DFT results

vdW-DF predicts that tetragonal MoWO6 [P4mm] (remark: doubtful: the gap is so narrow that the bands may be crossed or inverted) has a computed minimum direct band gap of 0.068 eV. HSE predicts that tetragonal ScAlN2 [I41/amd] has a computed minimum direct band gap of 2.212 eV.